At the r2SCAN+rVV10 level, monoclinic BrNbTe₃ (C2/c) shows a total magnetic moment per atom of 0.00 μB/atom.
At the r2SCAN+SOC level, rhombohedral BiGa₅P₄ (R3m) shows an electronic density of states near the Fermi level (within about 0.2 eV) of 0.107 states/eV per atom.
At the r2SCAN+rVV10 level, orthorhombic AsTe₂Y₃ (Immm) shows a 11 component of the elastic stiffness tensor in Voigt notation of 121 GPa, a 12 component of the elastic stiffness tensor in Voigt notation of 20.8 GPa, a 13 component of the elastic stiffness tensor in Voigt notation of 64.9 GPa, a 22 component of the elastic stiffness tensor in Voigt notation of 180 GPa, a 23 component of the elastic stiffness tensor in Voigt notation of 26.8 GPa and a 33 component of the elastic stiffness tensor in Voigt notation of 112 GPa.
According to r2SCAN, tetragonal MnRu₂Ti (P4/mmm) has a magnitude of CQ(Mn) of 1.11 MHz, a highest zero-field quadrupole resonance frequency of the Mn nuclei of 0.334 MHz, a main component Vzz of the EFG tensor at Ru of -2.77 ×10²¹ V/m², a Ru-site field-gradient asymmetry parameter of 0.28, a magnitude of CQ(Ru) of 30.8 MHz and a highest zero-field quadrupole resonance frequency of the Ru nuclei of 9.10 MHz.
According to r2SCAN, an interstitial Fe atom (Feᵢ) in non-crystalline Si₀.₃₃₃₃O₀.₆₆₆₇ (arithmetic mean over sites) (remark: the same calculation in HSE06 failed its lab check; a learned potential made the glass) has a (2+/+) CTL above the VBM of 2.02 eV and a (+/0) CTL above the VBM of 3.83 eV.
According to r2SCAN, monoclinic Bi₂O₇Si₂ (C2/m) has an avg. Bader charge (Bi) of 2.08 e, an avg. Bader charge (Si) of 3.32 e and an avg. Bader charge (O) of -1.54 e.
According to HSE06, Mn on Si's site in amorphous HfSiO4 (remark: this method missed its lab check; a learned potential made the glass) has a trap level σ over sites (vertical transition +1 → 0, energies from Ev) of 0.34 eV, a trap level σ over sites (vertical transition 0 → -1, energies from Ev) of 0.44 eV, a trap level σ over sites (vertical transition -1 → 0, energies from Ev) of 0.53 eV, a trap level σ over sites (vertical transition -1 → -2, energies from Ev) of 0.78 eV and a trap level σ over sites (vertical transition -2 → -1, energies from Ev) of 0.57 eV.
According to r2SCAN, hexagonal GaNi₂Ti (P6₃/mmc) has an ε2 at 0.5 eV excluding the intraband (Drude) term of 17, an ε2 at 0.75 eV excluding the intraband (Drude) term of 20, an ε2 at 1 eV excluding the intraband (Drude) term of 32, an ε2 at 1.25 eV excluding the intraband (Drude) term of 17, an ε2 at 1.5 eV excluding the intraband (Drude) term of 16 and an ε2 at 2 eV excluding the intraband (Drude) term of 29.
According to r2SCAN+U, NaCa3Mg3FeSi8O24 (P2) has a μ_Fe of 4.02 Bohr magnetons.
According to r2SCAN+U, tetragonal FeMg₁₄MnO₁₆ (P4/mmm) has an E_f of -2.87 eV atom⁻¹.
According to r2SCAN with HSE06 band edges, a B-for-Si substitution (BSi) in sillimanite (Al₂O₅Si) (Pnma) (at the chemical potential limit most favorable to the defect) (remark: further charges may be stable) has a defect formation energy of the 0 charge state for EF at the valence band edge of 2.45 eV and a defect formation energy of the -1 charge state for EF at the valence band edge of 4.25 eV.
At the r2SCAN level, Y6CN2S2 (C2/m) shows an average Bader volume of Y of 16.3 Å³, an average Bader volume of C of 21.0 Å³, an average Bader volume of N of 17.8 Å³ and an average Bader volume of S of 25.2 Å³.